Computed values

r2SCAN+rVV10 predicts that RaAl2Se4 (I422) has an electron effective mass in the ab plane of 0.32 m_e and an electron mass parallel to the c-axis of 0.30 m_e.

r2SCAN predicts that Ni12PtGa3 (P4/mmm) has a C$_{11}$ of 280 GPa, a C$_{12}$ of 172 GPa, a C$_{13}$ of 168 GPa, a C$_{33}$ of 277 GPa, a C$_{44}$ of 123 GPa and a C$_{66}$ of 128 GPa.

r2SCAN gives Bi$_{4}$Ca$_{2}$Rh$_{3}$ (No. 69) an enthalpy of formation of -0.45 eV/atom.

BEEF-vdW gives In$_{2}$S (indium(I) sulfide) (No. 166) (remark: doubtful: it includes the strain energy of another functional's geometry) an enthalpy of formation of -0.32 eV/atom.

r2SCAN+D3(BJ)-ATM gives Pd$_{5}$Rh (No. 123) a N(E) within ~0.2 eV of E$_{F}$ of 1.918 states/eV per atom.

r2SCAN predicts that Nb3AsTe3 (P63/m) has a modulus of rigidity (G) of 48 GPa and a Young's modulus E of 117 GPa.

HISS predicts that the (110) Mg$_{2}$S$_{2}$SeZn surface (No. 36) (18.0 Å thin film) has a calculated lowest direct band-gap energy E$_{dir}$ of 4.386 eV.

HSE06 gives L12 Ir$_{3}$Ti (under 8 GPa pressure) a N(E) within ~0.2 eV of E$_{F}$ of 0.474 states/eV per atom and a mean magnitude of the group velocity on the Fermi surface of 5.878 10⁵ m/s.

r2SCAN+rVV10 predicts that La2NiSe (Cmcm) has a nearest-neighbour Ni–Ni distance of 2.69 Å, a La–Ni nearest-neighbor distance of 2.94 Å and a La–Se nearest-neighbor distance of 3.00 Å.

r2SCAN gives CdCu$_{2}$S$_{2}$Se$_{2}$Sn (No. 42) a mean on-site interatomic force constant (IFC) for Cu of 56 N/m, a mean on-site interatomic force constant (IFC) for Cd of 87 N/m, a mean on-site interatomic force constant (IFC) for Sn of 187 N/m, a mean on-site interatomic force constant (IFC) for Se of 127 N/m and a mean on-site interatomic force constant (IFC) for S of 130 N/m.

r2SCAN predicts that CrGdNiSi$_{4}$Sm (No. 59) has an enthalpy of formation of -0.70 eV/atom.

PBEsol predicts that Br$_{5}$ClCs$_{2}$Sn (No. 107) (in the unit cell of Cs$_{2}$GeClBr$_{5}$) has a lowest Γ-point phonon frequency excluding acoustic modes (imaginary reported as negative) of 33.83 cm⁻¹.